Simulation summary

Within PBE, ZrRu$_{3}$ in Pm-3m is found to have a cell volume of 61.78 Å³ and a number of atoms in the cell of 4.

Within B3PW91, InAl$_{3}$AsSb$_{3}$ in R3m is found to have a unit cell volume (hexagonal axes) of 702.4 Å³ and a number of formula units Z of 3.

Within HSE06, In3Ga3TeSe5Cl6 in P1 is found to have a unit cell volume (18 atoms) of 571.0 Å³.

Sc$_{8}$Te in P-62m was studied in PET-OMat-S (machine-learned potential), where its conventional cell volume equals 219.1 Å³ and its number of atoms in the cell equals 9.

Within PET-OMat-S+D3(BJ) (machine-learned potential), InGaSe$_{2}$ in R3m is found to have a unit cell volume (hexagonal axes) of 321.6 Å³ and a number of formula units Z of 3.

Within PET-OMAD-S+D3(BJ) (machine-learned potential), Cd$_{4}$Se$_{3}$S in P-43m is found to have a unit cell volume of 211.3 Å³, a number of formula units Z of 1 and a volume per atom of 26.41 Å³.

Within rev-vdW-DF2, Nb$_{2}$Pt$_{3}$S$_{2}$Se$_{8}$ in C2/m is found to have a volume of the conventional unit cell of 627.8 Å³, a number of atoms in the cell of 30 and a volume per atom of 20.93 Å³.

Within r2SCAN, Cd$_{5}$S$_{3}$Se$_{2}$ in Cm is found to have a cell volume V of 535.6 Å³ and a number of formula units Z of 2.

Mg$_{2}$CdZn$_{2}$S$_{5}$ in I-4m2 was studied in r2SCAN, where its cell volume V equals 437.6 Å³ and its number of atoms in the cell equals 20.

Within r2SCAN, chalcopyrite AgGaS2 in I-42d is found to have a unit-cell volume (16 atoms) of 343.8 Å³ and a volume per atom of 21.49 Å³.

Within PET-OMat-S (machine-learned potential), Ti$_{4}$Pd$_{7}$Ge$_{6}$ in Im-3m is found to have a unit-cell volume (Z = 2) of 543.9 Å³ and a volume per atom of 16.00 Å³.

Rb$_{3}$MnO$_{4}$ in P2$_{1}$/m was studied in r²SCAN+U, where its unit-cell volume (Z = 2) equals 329.1 Å³ and its volume per atom equals 20.57 Å³.

ScZr$_{2}$Bi in P4/mmm was studied in r²SCAN+rVV10, where its volume of the conventional unit cell (Z = 1) equals 90.68 Å³.

LuNiIn in P-62m was studied in MACE-MPA-0 (machine-learned potential), where its conventional cell volume (9 atoms) equals 175.6 Å³.

Within r²SCAN+U, Mn15O28 in P-1 is found to have a unit cell volume of 493.2 Å³, a number of formula units Z of 1 and a volume per atom of 11.47 Å³.

Within HSEsol, ZnNi$_{2}$In in P4/mmm is found to have a volume of the unit cell (Z = 1) of 52.33 Å³.